Computed values

formula	space group	case	functional	remark	result
C7H6S4	P21/c, #14	-	r2SCAN+rVV10	-	energy above the convex hull 159 meV atom⁻¹; cohesive energy per atom 4.68 eV atom⁻¹; ρ 1.72 g/cc
monoclinic ZnAs2(100) on top of tetragonal LaSF(101)	-	-	r2SCAN+rVV10 with HSE06 band edges	-	ΔEv (ZnAs2 relative to LaSF) 2.19 eV; ΔEc (ZnAs2 relative to LaSF) 0.71 eV
LaMgRh	Pnma	-	r2SCAN	-	interband part of Im ε(ω) at a photon energy of 3 eV 15; interband part of Im ε(ω) at a photon energy of 5 eV 5.9
Mg5Sn2	Cmcm, #63	-	r2SCAN	-	resistivity–mean free path product along the worst axis 47.8 ×10⁻¹⁶ Ω m²
KMnSn3O8	Cm, #8	-	r2SCAN+U	-	size of the spin moment per manganese atom with spin-orbit interaction included 3.34 Bohr magnetons; total spin magnetic moment with spin-orbit coupling 4.00 μB per formula unit
Dy4Rh7Ge6	Im-3m, #229	-	r2SCAN	4f moments left out	magnetic moment per atom 0.00 μ_B/atom
Mg14MnBi	P-6m2, #187	-	r2SCAN	-	DOS at EF with SOC 0.42 per eV per atom
Sc3Ir2Si4	C2/m, #12	-	r2SCAN	-	resistivity–mean free path product along the worst axis 41.4 ×10⁻¹⁶ Ω m²
HgBeTe2	I-42d, #122	tellurium vacancy	HSE06	-	charge-state transition level (2+/0) referenced to the VBM 0.58 eV; charge-state transition level (2+/0) under the CBM 1.33 eV; charge-state transition level (0/2-) referenced to the VBM 1.05 eV; charge-state transition level (0/2-) under the CBM 0.86 eV
BaMn(PO4)ClF	P21/c, #14	-	r2SCAN+U	-	elastic constant C46 -12.1 GPa
GdCd3	P63/mmc	(0001) surface, 7.4 Å film	r2SCAN	-	magnetic moment per atom 1.85 μ_B/atom
Gd2Zr2O7 pyrochlore	-	-	r2SCAN	-	vibrational free energy at 50 K 59 meV atom⁻¹; vibrational free energy at 100 K 56 meV atom⁻¹; vibrational free energy at 200 K 44 meV atom⁻¹; vibrational free energy at 298 K 25 meV atom⁻¹; vibrational free energy at 600 K -74 meV atom⁻¹; vibrational free energy at 1000 K -260 meV atom⁻¹